Crystal; Space group; Method; Formation enthalpy [eV atom⁻¹]
RbMnPuBr6; P-31c; r²SCAN+U+rVV10; -1.70
Sm2Mn3Sb4S12; C2/m; r²SCAN, corrected for spin-orbit coupling; -1.02